{"compound": "hexagonal NiFeP", "space_group": "P-62m, no. 189", "method": "r2SCAN", "total spin moment [μB per formula unit]": 0.00}
{"compound": "orthorhombic Pb3Pd5", "space_group": "Cmcm, no. 63", "method": "r2SCAN", "total spin moment [μB per formula unit]": 0.00}
{"compound": "hexagonal Co3Ti3SiGe2", "space_group": "P-6, no. 174", "method": "LDA (VWN)", "total spin moment [μB per formula unit]": 0.00}
{"compound": "tetragonal Hg3Hf2Mg", "space_group": "P4/mmm, no. 123", "method": "r2SCAN", "total spin moment [μB per formula unit]": 0.00}
{"compound": "Ag2InAlSe4", "space_group": "I-4", "method": "HSE06", "total spin moment [μB per formula unit]": 0.00}
{"compound": "hexagonal AgLa3SiSe7", "space_group": "P63, no. 173", "method": "HSE06", "total spin moment [μB per formula unit]": 0.00}
{"compound": "orthorhombic ThCs2F6", "space_group": "Imm2, no. 44", "method": "HSE06", "total spin moment [μB per formula unit]": 0.00}
{"compound": "cubic PdGeSe", "space_group": "P213, no. 198", "method": "r²SCAN+rVV10", "total spin moment [μB per formula unit]": 0.00}
{"compound": "rhombohedral Tl6TeO12", "space_group": "R-3, no. 148", "method": "r2SCAN", "total spin moment [μB per formula unit]": 0.00}
{"compound": "Cr3GaC2", "space_group": "P63/mmc", "method": "r2SCAN", "total spin moment [μB per formula unit]": 2.30}
{"compound": "orthorhombic MgPb3Se4", "space_group": "Cmmm, no. 65", "method": "r²SCAN+rVV10", "total spin moment [μB per formula unit]": 0.00}
{"compound": "cubic perovskite barium iridate", "method": "r²SCAN+D3", "remark": "in its own antiferromagnetic order", "total spin moment [μB per formula unit]": 0.00}
{"compound": "monoclinic FeMgCa2Si4O12", "space_group": "C2, no. 5", "method": "r²SCAN+U", "total spin moment [μB per formula unit]": 0.00}
{"compound": "orthorhombic CrIn2TeO8", "space_group": "Cmmm, no. 65", "method": "PBEsol", "remark": "other calculations of this phase find no net moment", "total spin moment [μB per formula unit]": 2.00}
{"compound": "Ba2InMoO6", "space_group": "I4/mmm", "method": "r²SCAN+U", "total spin moment [μB per formula unit]": 0.00}
{"compound": "rhombohedral InBiSe3", "space_group": "R3m, no. 160", "method": "r²SCAN+rVV10", "total spin moment [μB per formula unit]": 0.00}
{"compound": "Fe5Ni", "space_group": "Cmmm", "method": "r2SCAN", "total spin moment [μB per formula unit]": 14.61}
{"compound": "CoTi5Se10", "space_group": "P-1", "method": "r2SCAN", "total spin moment [μB per formula unit]": 0.00}
{"compound": "Ba2Co4Si5", "space_group": "Cmcm", "method": "r2SCAN", "total spin moment [μB per formula unit]": 0.00}
{"compound": "tavorite-type vanadium fluorophosphate", "method": "r²SCAN+U", "remark": "the magnetic order is undecided", "total spin moment [μB per formula unit]": 1.00}
{"compound": "monoclinic CrLi2OBr5", "space_group": "Cm, no. 8", "method": "vdW-DF-cx", "remark": "another spin order may be lower", "total spin moment [μB per formula unit]": 1.00}
{"compound": "orthorhombic nickel sulfate", "space_group": "Cmcm, no. 63", "method": "r2SCAN", "total spin moment [μB per formula unit]": 0.00}
{"compound": "cubic Pt2Hg2O7", "space_group": "Fd-3m, no. 227", "method": "SCAN", "remark": "the magnetic order is undecided", "total spin moment [μB per formula unit]": 0.49}
{"compound": "monoclinic SbPS2", "space_group": "C2/c, no. 15", "method": "r²SCAN+D4", "total spin moment [μB per formula unit]": 0.00}
{"compound": "Rb2KAsBr6", "space_group": "Fm-3m", "method": "r2SCAN", "total spin moment [μB per formula unit]": 0.00}
{"compound": "trigonal Sn2Co2Ti", "space_group": "P-3m1, no. 164", "method": "r2SCAN", "total spin moment [μB per formula unit]": 0.00}
{"compound": "tetragonal AlCoBi2O6", "space_group": "P4/mmm, no. 123", "method": "LAK", "total spin moment [μB per formula unit]": 0.00}
{"compound": "trigonal nickel bromide", "space_group": "P-3m1, no. 164", "method": "LDA", "remark": "another spin order may be lower", "total spin moment [μB per formula unit]": 2.00}
{"compound": "monoclinic V2InO6", "space_group": "C2, no. 5", "method": "r²SCAN+U", "total spin moment [μB per formula unit]": 1.00}
{"compound": "rhombohedral Bi4Y5K3Se2", "space_group": "R-3m, no. 166", "method": "r²SCAN+rVV10", "total spin moment [μB per formula unit]": 0.00}
{"compound": "orthorhombic B3ON2F", "space_group": "Pnma, no. 62", "method": "r²SCAN+rVV10", "total spin moment [μB per formula unit]": 0.00}
{"compound": "rhombohedral Ni2CaB2O7", "space_group": "R-3c, no. 167", "method": "PBE+U", "total spin moment [μB per formula unit]": 0.00}